DFT results

r2SCAN gives Zr₅Al₃ (I4/mcm, No. 140) a cell volume of 663.4 Å³ and a number of atoms in the cell of 32.

PBEsol gives WSi (P-6m2, No. 187) a unit cell volume (Z = 1) of 29.36 Å³ and a volume per atom of 14.68 Å³.

PBEsol predicts that Ca₂ZrTiO₆ (P4/mmm, No. 123) has a unit-cell volume of 126.2 Å³ and a number of formula units Z of 1.

r2SCAN+rVV10 gives SrSe3 (P4/n) a unit-cell volume of 822.4 Å³, a number of formula units Z of 8 and a volume per atom of 25.70 Å³.

PBE predicts that AlBiO₂Te (I4mm, No. 107) has a unit cell volume (10 atoms) of 198.2 Å³.

r2SCAN predicts that NiFeTe₃ (P-6c2, No. 188) has a unit-cell volume (10 atoms) of 221.2 Å³.

PBEsol gives Na₃SbSeS₃ (R3m, No. 160) a conventional cell volume (hexagonal axes, Z = 3) of 559.7 Å³.

PBEsol gives GaAl₂As₃ (C222, No. 21) a volume of the conventional unit cell (Z = 4) of 548.8 Å³.

MACE-MPA-0 (machine-learned potential) gives Mn₂Se₃ (P2₁/m, No. 11) a volume of the unit cell (10 atoms) of 210.9 Å³.

r2SCAN gives Co₅Zn (P-3m1, No. 164) a cell volume (6 atoms) of 67.74 Å³.

PBE gives LuCr4Ge2 (P42/mnm) a cell volume (Z = 2) of 209.4 Å³.

rev-vdW-DF2 gives Bi₂In₂Te₅ (P-3m1, No. 164) a unit cell volume (9 atoms) of 295.6 Å³.